Calculated properties

PET-MAD-S 1.6 (machine-learned potential) run on ordered CdS0.5Se0.5 (P4/mmm) finished: unit cell volume = 86.28 Å³, number of atoms in the cell = 4
LDA run on Al2PtCo (P4/mmm) finished: unit cell volume (Z = 1) = 50.35 Å³, volume per atom = 12.59 Å³
HSE06 run on NaNO3 (R32) finished: unit cell volume (hexagonal axes) = 195.9 Å³, number of formula units Z = 3, volume per atom = 13.06 Å³
r2SCAN+D3(BJ) run on AuSeH (P-1) finished: unit cell volume = 126.0 Å³, number of formula units Z = 2